{"compound": "cubic CsCl(110) with an orthorhombic Mo₂C(010) overlayer", "method": "r2SCAN+rVV10", "remark": "this method failed a lab check: work of separation", "W_sep [J m-2]": 0.669}
{"compound": "Pm-3m Sr3BiN(110) on F-43m CdSe(110)", "method": "r2SCAN+rVV10", "W_sep [J m-2]": 1.21, "shortest interatomic distance across the interface [Å]": 2.11}
{"compound": "FeB-type ZrGe(001) with a 1T'-MoTe₂(001) overlayer", "method": "r2SCAN+rVV10", "W_sep [J m-2]": 0.88, "shortest interatomic distance across the interface [Å]": 2.91, "ΔΦ (MoTe₂ relative to ZrGe) [eV]": 0.79}
{"compound": "hexagonal CaAgP(101̄0) with a cubic PbS(111) overlayer", "method": "r2SCAN+rVV10", "W_sep [J m-2]": 1.49, "shortest interatomic distance across the interface [Å]": 2.81, "dipole-induced potential shift at the interface [eV]": 0.320}